Calculated properties

Within DFT-r2SCAN, NiRh3Ga2 (space group P4/mmm) is found to have a states at the Fermi level per eV per atom of its element (Ni 3d) of 0.95, a states at the Fermi level per eV per atom of its element (Rh 4d) of 0.44, a states at the Fermi level per eV per atom of its element (Ga 4s) of 0.011 and a states at the Fermi level per eV per atom of its element (Ga 4p) of 0.080.